Calculated properties

| Compound | Symmetry | Theory | Result |
|---|---|---|---|
| AlGa3N4 | P1 | GFN1-xTB (tight binding) | volume of the conventional unit cell 102.4 Å³; number of formula units Z 1 |
| Pt3S8 | R-3 | DFT (r2SCAN) | unit cell volume (hexagonal axes) 602.6 Å³; number of atoms in the cell 33 |
| La2Pd6Al | R-3m, no. 166 | MACE-MPA-0 (machine-learned potential) | cell volume V (hexagonal axes) 525.8 Å³; number of atoms in the cell 27 |
| ordered Hf0.5Zr0.5O2 | Pban, no. 50 | DFT (PBEsol) | unit cell volume 131.3 Å³; number of atoms in the cell 12 |